Calculated properties

formula; space group; method; hyperbolic window width [eV]; average interband dielectric loss factor ε″ over the 800–2500 nm band
La₂HgC₂; C2/c; DFT-r2SCAN; 0.00; 31
Pd3S; Cmcm; DFT-r2SCAN; 0.00; 36